First-principles data

r²SCAN predicts that Li$_2$MgNi$_3$H$_9$ [P$\bar{3}$m1] ((0001) plane strained biaxially by -3%) has a lattice parameter a of 4.456 Å, a c-axis length of 5.765 Å, a theoretical density of 3.742 g/cm^3, a mean NN distance of 1.726 Å, a minimum distance from Li to its nearest neighbors of 2.209 Å and a first-shell Li bond distance (max.) of 2.410 Å.

r²SCAN predicts that Ti$_5$VN$_3$ [Cmmm] has a partial DOS of Ti 3d states at E$_F$ per eV and Ti atom of 0.53, a partial DOS of V 3d states at E$_F$ per eV and V atom of 0.74 and a partial DOS of N 2p states at E$_F$ per eV and N atom of 0.057.

r²SCAN predicts that a (100)-oriented Mn$_8$Ir surface [I4/mmm] has a γ$_{surf}$ of 1.73 J/m2.

HSE06 + SOC predicts that LaY$_2$In$_3$Te$_6$ [C2/m] has an electrical conductivity per relaxation time σ/τ of the undoped material at room temperature of 0.0098 ×10¹⁸ per Ω m s, an electrical conductivity per relaxation time σ/τ of the undoped material at 600 K of 0.38 ×10¹⁸ per Ω m s and an electrical conductivity per relaxation time σ/τ of the undoped material at 900 K of 1.5 ×10¹⁸ per Ω m s.